First-principles data

formula  space group  functional  result
Zn$_4$Pt$_2$Ir  Cmmm  r²SCAN  energy above the hull (EAH) 89 meV atom⁻¹; cohesive energy 3.88 eV atom⁻¹; DOS at E$_F$ 0.28 per eV per atom; band-structure Sommerfeld coefficient γ$_{band}$ 4.69 mJ/(mol K²); ρ$_{calc}$ 13.17 g cm⁻³; formation energy per atom including spin-orbit coupling -0.377 eV atom⁻¹
Bi$_2$BaF$_8$  C2/m  r²SCAN  entropy of lattice vibrations at 50 K 43 J/(mol K); entropy of lattice vibrations at 100 K 120 J/(mol K); entropy of lattice vibrations at 200 K 255 J/(mol K); entropy of lattice vibrations at 298 K 351 J/(mol K); entropy of lattice vibrations at 600 K 534 J/(mol K); entropy of lattice vibrations at 1000 K 671 J/(mol K)
PdNi$_2$La$_4$  Cc  r²SCAN  energy above the hull (EAH) 37 meV atom⁻¹; cohesive energy 4.53 eV atom⁻¹; DOS at E$_F$ 0.78 per eV per atom; band-structure Sommerfeld coefficient γ$_{band}$ 12.81 mJ/(mol K²); ρ$_{calc}$ 7.22 g cm⁻³
AgCu$_2$Sr  R3m  r²SCAN  energy above the hull (EAH) 92 meV atom⁻¹; cohesive energy 3.17 eV atom⁻¹; DOS at E$_F$ 0.36 per eV per atom; band-structure Sommerfeld coefficient γ$_{band}$ 3.36 mJ/(mol K²); ρ$_{calc}$ 6.21 g cm⁻³
CuGdO$_3$  R$\bar{3}$c  a learned potential, harmonic, on a structure that the potential relaxed and DFT didn't  upper-to-lower edge frequency ratio of the lowest phonon band gap (machine-learning potential, 1 if no gap) 1; ZPE (MLIP) 57.7 meV atom⁻¹; MLIP vibrational entropy S$_{vib}$ at 298 K 113.5 J/(mol K)
RbSO₂F  P2₁/m  r²SCAN  entropy of lattice vibrations at 50 K 29.0 J/(mol K); entropy of lattice vibrations at 100 K 68.5 J/(mol K); entropy of lattice vibrations at 200 K 122.5 J/(mol K); entropy of lattice vibrations at 298 K 160.0 J/(mol K); entropy of lattice vibrations at 600 K 234.5 J/(mol K); entropy of lattice vibrations at 1000 K 294.0 J/(mol K)
In$_5$Ir$_3$Sr$_2$  Cmc2$_1$  r²SCAN  energy above the hull (EAH) 60 meV atom⁻¹; cohesive energy 4.10 eV atom⁻¹; DOS at E$_F$ 0.47 per eV per atom; band-structure Sommerfeld coefficient γ$_{band}$ 11.1 mJ/(mol K²); ρ$_{calc}$ 9.74 g cm⁻³; formation energy per atom including spin-orbit coupling -0.390 eV atom⁻¹
Mg2Pt5B  I4mm  r²SCAN  energy above the hull (EAH) 34 meV atom⁻¹; cohesive energy 5.43 eV atom⁻¹; DOS at E$_F$ 0.36 per eV per atom; band-structure Sommerfeld coefficient γ$_{band}$ 6.72 mJ/(mol K²); ρ$_{calc}$ 13.61 g cm⁻³; formation energy per atom including spin-orbit coupling -0.637 eV atom⁻¹
AgZn4Ga2  P1  r²SCAN  energy above the hull (EAH) 102 meV atom⁻¹; cohesive energy 1.98 eV atom⁻¹; DOS at E$_F$ 0.26 per eV per atom; band-structure Sommerfeld coefficient γ$_{band}$ 4.27 mJ/(mol K²); ρ$_{calc}$ 7.19 g cm⁻³
ScLu$_3$O$_6$  R$\bar{3}$  r²SCAN  entropy of lattice vibrations at 50 K 14 J/(mol K); entropy of lattice vibrations at 100 K 51 J/(mol K); entropy of lattice vibrations at 200 K 134 J/(mol K); entropy of lattice vibrations at 298 K 206 J/(mol K); entropy of lattice vibrations at 600 K 359 J/(mol K); entropy of lattice vibrations at 1000 K 481 J/(mol K)
PtBa$_8$As$_2$  C2/m  r²SCAN  energy above the hull (EAH) 77 meV atom⁻¹; cohesive energy 3.27 eV atom⁻¹; DOS at E$_F$ 0.72 per eV per atom; band-structure Sommerfeld coefficient γ$_{band}$ 18.6 mJ/(mol K²); ρ$_{calc}$ 4.48 g cm⁻³; formation energy per atom including spin-orbit coupling -0.737 eV atom⁻¹
RhKCs$_2$F$_6$  Fm$\bar{3}$m  r²SCAN  heat capacity at constant volume (50 K) 82 J/(mol K); heat capacity at constant volume (100 K) 143 J/(mol K); heat capacity at constant volume (200 K) 198 J/(mol K); heat capacity at constant volume (298 K) 221 J/(mol K); heat capacity at constant volume (600 K) 241 J/(mol K); heat capacity at constant volume (1000 K) 246 J/(mol K)